First-principles data

formula & space group & functional & spin polarisation of the current [%] \\
\hline
AuBa2S5U & No. 36 & r2SCAN+rVV10 & 19 \\
Ca3Ni2O7 & Cmc21 & r2SCAN+U & 100 \\